We ran r²SCAN+rVV10 on Be2B3 (space group R-3m) and found that its density is 2.35 g/cm³, its energy above competing phases is 75 meV/atom, its cohesive energy is 5.35 eV/atom and its states at Fermi level is 0.10 per eV per atom. When monoclinic La-Y-Ni-Sn compound La2YNi3Sn3 (space group C2/m, no. 12) is calculated with r²SCAN, the density is 7.37 g/cm³, the energy above competing phases is 48 meV/atom, the cohesive energy is 4.59 eV/atom and the states at Fermi level is 0.67 per eV per atom. We ran GGA-PBEsol on rhombohedral LiPO3 (space group R-3c, no. 167) and found that its density is 2.691 g/cm³, its mean distance to the nearest neighbour is 1.622 Å, its lattice constant a is 4.960 Å, its lattice constant c is 14.93 Å and its mean distance from the P site to its 3 nearest neighbours is 1.493 Å. Measurements on LiPO3 (phase not stated) find a density of 2.461 g/cm³. When MgNi3B2 (space group P6222) is calculated with r²SCAN, the density is 6.26 g/cm³, the energy above competing phases is -118 meV/atom, the cohesive energy is 5.07 eV/atom and the states at Fermi level is 0.21 per eV per atom. When tetragonal manganese cobalt phosphide (Mn2CoP2) (space group P42/nmc, no. 137) is calculated with r²SCAN, the density is 5.69 g/cm³, the energy above competing phases is 34 meV/atom, the cohesive energy is 4.16 eV/atom and the states at Fermi level is 0.27 per eV per atom. When cubic hafnium tin nitride (Hf3SnN) (space group Pm-3m, no. 221) is calculated with r²SCAN+rVV10, the density is 12.63 g/cm³, the energy above competing phases is 278 meV/atom, the cohesive energy is 6.47 eV/atom and the states at Fermi level is 1.07 per eV per atom. We ran GGA-PBE on KAg2NbS4 (space group I-42m) and found that its density is 3.79 g/cm³, its energy above competing phases is 64 meV/atom and its cohesive energy is 3.85 eV/atom. When rhombohedral Cr-Mn-Sn compound Cr4Mn5Sn2 (space group R-3m, no. 166) is calculated with GGA-PBEsol, the density is 8.88 g/cm³ and the states at Fermi level is 0.82 per eV per atom. When trigonal cesium lithium scandium iodide (Cs2LiScI6) (space group P-3m1, no. 164) is calculated with r²SCAN+rVV10, the density is 4.51 g/cm³, the energy above competing phases is -13 meV/atom and the cohesive energy is 3.22 eV/atom. We ran r²SCAN on monoclinic iron ruthenium telluride (FeRuTe4) (space group P2/m, no. 10) and found that its density is 8.32 g/cm³, its energy above competing phases is 20 meV/atom and its cohesive energy is 3.56 eV/atom. When hexagonal iridium aluminum silicide (IrAl2Si) (space group P63/mmc, no. 194) is calculated with r²SCAN, the density is 7.66 g/cm³, the cohesive energy is 5.24 eV/atom and the states at Fermi level is 0.31 per eV per atom. We ran r²SCAN+rVV10 on triclinic barium lead tin sulfide (Ba2PbSn2S5) (space group P-1, no. 2) and found that its density is 5.30 g/cm³ and its cohesive energy is 4.31 eV/atom. We ran r²SCAN on monoclinic neodymium platinum antimonide (Nd3Pt7Sb4) (space group C2/m, no. 12) and found that its density is 12.96 g/cm³, its energy above competing phases is 20 meV/atom and its states at Fermi level is 0.45 per eV per atom. We ran r²SCAN on tetragonal Li-In-Sn compound LiInSn2 (space group P42/ncm, no. 138) and found that its density is 5.25 g/cm³, its energy above competing phases is 100 meV/atom, its cohesive energy is 2.75 eV/atom and its states at Fermi level is 0.13 per eV per atom. When orthorhombic sodium gold telluride (Na3AuTe2) (space group Ibam, no. 72) is calculated with r²SCAN+rVV10, the density is 4.70 g/cm³ and the cohesive energy is 2.86 eV/atom. We ran r²SCAN+rVV10 on hexagonal Rb-Au-Bi compound Rb5AuBi2 (space group P63/mmc, no. 194) and found that its density is 4.82 g/cm³ and its cohesive energy is 2.12 eV/atom.